2H-GaS, freestanding sheet, 1 layer by r2SCAN+D3(BJ) => cleavage energy 0.27 J/m^2